Computed values

formula & space group & theory & result \\
\hline
Ta3SiBi2 & C2/m & r²SCAN+rVV10 & cell volume V (144 atoms) 3148 Å³; volume per atom 21.86 Å³ \\
VSnS$_{4}$ & P$\bar{3}$m1, no. 164 & DFT-LDA & unit-cell volume 112.5 Å³; number of atoms in the cell 6; volume per atom 18.75 Å³ \\
Ge & - & vdW-DF-cx & unit cell volume 183.3 Å³; number of atoms in the cell 8; volume per atom 22.91 Å³ \\
CoZnGa2 & P42/mnm & DFT (PBE) & volume of the conventional unit cell (Z = 4) 250.9 Å³ \\
BaSrSi$_{2}$N$_{4}$ & Pbcm, no. 57 & r²SCAN+rVV10 & unit-cell volume 458.9 Å³; number of formula units Z 4 \\
Pb$_{2}$VBr$_{6}$ & R$\bar{3}$, no. 148 & r²SCAN+U+rVV10 & volume of the conventional unit cell (hexagonal axes) 843.8 Å³; number of formula units Z 3 \\
Hf$_{2}$SnO$_{6}$ & Immm, no. 71 & DFT (PBE) & cell volume (Z = 2) 199.0 Å³; volume per atom 11.06 Å³ \\
half-Heusler TiIrSb & F$\bar{4}$3m, no. 216 & PET-OMat-S (machine-learned potential) & unit-cell volume 235.1 Å³; number of formula units Z 4; volume per atom 19.59 Å³ \\
NbOsIr$_{2}$ & P4/mmm, no. 123 & r2SCAN meta-GGA & cell volume V (Z = 1) 59.28 Å³ \\
MnCoRhSb & P4/nmm, no. 129 & r2SCAN meta-GGA & conventional cell volume (Z = 2) 116.2 Å³; volume per atom 14.52 Å³ \\
Re3B & Cmcm & r2SCAN meta-GGA & cell volume V 197.5 Å³; number of atoms in the cell 16; volume per atom 12.35 Å³ \\
In$_{3}$Al$_{2}$BN$_{6}$ & Cm, no. 8 & PET-OMAD-S (machine-learned potential) & unit cell volume (24 atoms) 288.6 Å³; volume per atom 12.03 Å³ \\
Zn$_{2}$GeP$_{2}$Cl$_{2}$ & C2, no. 5 & MACE-MPA-0+D3(BJ) (machine-learned potential) & unit cell volume (Z = 2) 321.6 Å³; volume per atom 22.97 Å³ \\
BaYbNi$_{2}$P$_{2}$ & P$\bar{3}$m1, no. 164 & r2SCAN meta-GGA & unit cell volume (6 atoms) 115.2 Å³ \\
Ta$_{3}$V$_{3}$N$_{10}$ & Amm2, no. 38 & DFT (PBEsol) & unit-cell volume (32 atoms) 371.4 Å³; volume per atom 11.61 Å³ \\
SrCaAu$_{2}$As$_{2}$ & P$\bar{6}$m2, no. 187 & r²SCAN+rVV10 & unit cell volume 277.4 Å³; number of atoms in the cell 12 \\
BaSrV$_{2}$S$_{6}$ & P$\bar{6}$m2, no. 187 & DFT (PBE) & volume of the conventional unit cell 218.0 Å³; number of formula units Z 1 \\
Ga$_{3}$BO$_{6}$ & Pnma, no. 62 & r²SCAN+rVV10 & cell volume 364.4 Å³; number of atoms in the cell 40 \\
Ag$_{5}$CuSn$_{2}$ & Pmm2, no. 25 & DFT (PBEsol) & cell volume (8 atoms) 139.9 Å³ \\
AgCu$_{2}$Sn$_{4}$ & C2/m, no. 12 & r2SCAN meta-GGA & unit cell volume (Z = 2) 295.4 Å³ \\
Ca$_{2}$P$_{2}$O$_{7}$ & C2/m, no. 12 & SCAN+rVV10 & conventional cell volume 284.0 Å³; number of atoms in the cell 22 \\
LaFe4Sb12 & Im-3 & r²SCAN+rVV10 & cell volume (Z = 2) 760.6 Å³; volume per atom 22.37 Å³ \\
Ba$_{3}$Ca & P6$_{3}$/mmc, no. 194 & r2SCAN meta-GGA & conventional cell volume (8 atoms) 478.4 Å³; volume per atom 59.80 Å³ \\
Pd2S3 & Pmmn & rVV10 & cell volume V (Z = 2) 218.8 Å³ \\
LuCuNBr & P3m1, no. 156 & DFT (PBE) & unit cell volume 75.24 Å³; number of formula units Z 1 \\
GeSi$_{3}$O$_{8}$ & Immm, no. 71 & DFT (PBEsol) & volume of the conventional unit cell 200.0 Å³; number of formula units Z 2 \\
ZnCdTe$_{2}$ & Pmc2$_{1}$, no. 26 & r2SCAN meta-GGA & conventional cell volume 254.3 Å³; number of formula units Z 2; volume per atom 31.79 Å³ \\
Na$_{2}$YbCdSb$_{2}$ & Pmc2$_{1}$, no. 26 & r2SCAN meta-GGA & unit-cell volume (Z = 2) 330.5 Å³ \\
PdCuAl$_{2}$ & Fm$\bar{3}$m, no. 225 & r2SCAN meta-GGA & cell volume 217.4 Å³; number of atoms in the cell 16; volume per atom 13.59 Å³ \\
Ta$_{2}$O$_{5}$ & C2/m, no. 12 & DFT (PBEsol) & volume of the unit cell (14 atoms) 250.9 Å³ \\
AgAlGeSe$_{4}$ & I$\bar{4}$, no. 82 & MACE-MPA-0 (machine-learned potential) & volume of the conventional unit cell (14 atoms) 366.6 Å³ \\
In$_{3}$S$_{4}$ & R$\bar{3}$m, no. 166 & vdW-DF-cx & volume of the unit cell (hexagonal axes) 468.1 Å³; number of atoms in the cell 21 \\